Simulation summary

Q: What does r2SCAN + spin-orbit coupling give for Hf2CrIr (Fm-3m)?
A: The spin-only magnetisation is 0.15 T.